| formula | symmetry | case | method | remark | result | experiment |
|---|---|---|---|---|---|---|
| HgCdTe2 | P-4m2 | Te vacancy | HSE06 | further charges may be stable | trap level Et − Ev (2+/0) 0.65 eV; trap depth Ec − Et (2+/0) 0.07 eV | - |
| MgGa₂SiN₄ | I-42m | N monovacancy (VN) | HSE06 | - | acceptor ionization energy (0/-) 3.78 eV; trap depth Ec − Et (0/-) 0.41 eV | - |
| 4H-SiC | - | defect pair of As on the Si site and antisite Si on the C sublattice (AsSi–SiC) | HSE06 | As_Si–Si_C(+1) can rearrange into a lower defect; As_Si–Si_C can rearrange into a lower defect | trap level Et − Ev (+/-) 3.12 eV; trap depth Ec − Et (+/-) 0.02 eV | - |
| open-framework Si (Si24) | - | Cu interstitial (Cuᵢ) | DD-RSH-CAM | - | trap level Et − Ev (+/0) 0.97 eV; donor ionization energy (+/0) 0.03 eV | Si (Fd-3m): defect level below the conduction band 0.15 eV (for Cu, donor, interstitial Cu) |